At the HSEsol level, Mo2Au [I4/mmm] shows a computed band gap E_g of 0.00 eV.
At the r2SCAN+rVV10 level, Cs2BaTlSb2 [Pmc21] shows a computed band gap E_g of 0.00 eV.
According to r²SCAN, the (110) surface of Y3CTe [Cmcm] (14.6 Å film) has a computed band gap E_g of 0.00 eV.
According to GGA-PBEsol, Sc3BiTe2 [I4/mmm] has a computed band gap E_g of 0.00 eV.
At the GW (G₀W₀@PBEsol) level, B2 VRu [Pm-3m] (+4.5% uniaxial deformation along [111]) shows a computed band gap E_g of 0.00 eV. In experiments on unstrained VRu (CsCl type, Pm-3m), the band gap is 0 eV (a metal, no gap).
According to r2SCANh, Sn7VO16 [C2] has a computed band gap E_g of 2.11 eV.
According to r²SCAN, Ca2Ag [P-62m] has a computed band gap E_g of 0.00 eV.
At the HSE level, NH4CuCl3 [P-4m2] shows a computed band gap E_g of 0.00 eV.